First-principles data

- NaCa2Cl5 (Cmcm): r2SCAN+rVV10 field gradient Vzz (Na) 0.113 ×10²¹ V/m², field gradient's asymmetry (Na) 0.22, quadrupole coupling size (Na) 0.285 MHz, highest NQR line (Na) 0.144 MHz, field gradient Vzz (Ca) 0.93 ×10²¹ V/m², field gradient's asymmetry (Ca) 0.96
- Ca3Mg2Ag7 (R-3m, No. 166): DFT (r2SCAN) field gradient Vzz (Mg) -0.82 ×10²¹ V/m², field gradient's asymmetry (Mg) 0.00, quadrupole coupling size (Mg) 3.95 MHz, highest NQR line (Mg) 1.19 MHz
- YMgInS4 (Imma, No. 74): DFT (r2SCAN) field gradient Vzz (In) -3.93 ×10²¹ V/m², field gradient's asymmetry (In) 0.75, quadrupole coupling size (In) 73.4 MHz, highest NQR line (In) 11.7 MHz
- Ba12Pt5In (C2/m, No. 12): r2SCAN+rVV10 field gradient Vzz (In) 0.88 ×10²¹ V/m², field gradient's asymmetry (In) 0.65, quadrupole coupling size (In) 16.4 MHz, highest NQR line (In) 2.64 MHz
- Na3Tl3CrBr8 (C2/m, No. 12): r2SCAN+U+rVV10 field gradient Vzz (Cr) -7.41 ×10²¹ V/m², field gradient's asymmetry (Cr) 0.02, quadrupole coupling size (Cr) 26.9 MHz, highest NQR line (Cr) 13.4 MHz
- Zr2NiSi2 (C2/m, No. 12): DFT (r2SCAN) field gradient Vzz (Ni) 2.18 ×10²¹ V/m², field gradient's asymmetry (Ni) 0.44, quadrupole coupling size (Ni) 8.54 MHz, highest NQR line (Ni) 4.41 MHz
- RbHg2TcBr8 (P-1): r2SCAN+rVV10 field gradient Vzz (Rb) -3.53 ×10²¹ V/m², field gradient's asymmetry (Rb) 0.58, quadrupole coupling size (Rb) 11.4 MHz, highest NQR line (Rb) 6.01 MHz, field gradient Vzz (Tc) 16.6 ×10²¹ V/m², field gradient's asymmetry (Tc) 0.17
- LiCe2NiS5 (Cmc21, No. 36): DFT (r2SCAN) field gradient Vzz (Li) -0.05 ×10²¹ V/m², field gradient's asymmetry (Li) 0.95, quadrupole coupling size (Li) 0.052 MHz, highest NQR line (Li) 0.030 MHz, field gradient Vzz (Ni) 4.40 ×10²¹ V/m², field gradient's asymmetry (Ni) 0.98
- Hf2C (Pnma, No. 62): DFT (r2SCAN) field gradient Vzz (C) 0.48 ×10²¹ V/m², field gradient's asymmetry (C) 0.22
- MgVO3 (Cmcm, No. 63): r2SCAN+U field gradient Vzz (Mg) -0.186 ×10²¹ V/m², field gradient's asymmetry (Mg) 0.14, quadrupole coupling size (Mg) 0.893 MHz, highest NQR line (Mg) 0.267 MHz, field gradient Vzz (V) 7.81 ×10²¹ V/m², field gradient's asymmetry (V) 0.06
- Li4ZnCl6 (Cc, No. 9): DFT (r2SCAN) field gradient Vzz (Zn) -2.42 ×10²¹ V/m², field gradient's asymmetry (Zn) 0.88, quadrupole coupling size (Zn) 7.13 MHz, highest NQR line (Zn) 1.92 MHz
- TlInICl (R3m, No. 160): r2SCAN+rVV10 field gradient Vzz (I) 5.57 ×10²¹ V/m², field gradient's asymmetry (I) 0.00, quadrupole coupling size (I) 92.6 MHz, highest NQR line (I) 27.8 MHz, field gradient Vzz (Cl) -0.128 ×10²¹ V/m², field gradient's asymmetry (Cl) 0.00
- La2ScZrP4 (P2/m, No. 10): DFT (r2SCAN) field gradient Vzz (Sc) 0.41 ×10²¹ V/m², field gradient's asymmetry (Sc) 0.67, quadrupole coupling size (Sc) 2.19 MHz, highest NQR line (Sc) 0.446 MHz, field gradient Vzz (Zr) 1.26 ×10²¹ V/m², field gradient's asymmetry (Zr) 0.54
- Zr3MoAl8 (R3m, No. 160): DFT (r2SCAN) field gradient Vzz (Mo) -0.99 ×10²¹ V/m², field gradient's asymmetry (Mo) 0.00, quadrupole coupling size (Mo) 0.527 MHz, highest NQR line (Mo) 0.158 MHz
- La2Ir4InSb3 (P-4m2, No. 115): DFT (r2SCAN) field gradient Vzz (La) 6.01 ×10²¹ V/m², field gradient's asymmetry (La) 0.59, quadrupole coupling size (La) 30.0 MHz, highest NQR line (La) 6.19 MHz, field gradient Vzz (In) -9.73 ×10²¹ V/m², field gradient's asymmetry (In) 0.00
- Y6TcO12 (R-3): DFT (r2SCAN) field gradient Vzz (Y) -13.6 ×10²¹ V/m², field gradient's asymmetry (Y) 0.39, field gradient Vzz (Tc) -12.4 ×10²¹ V/m², field gradient's asymmetry (Tc) 0.00, quadrupole coupling size (Tc) 38.7 MHz, highest NQR line (Tc) 6.45 MHz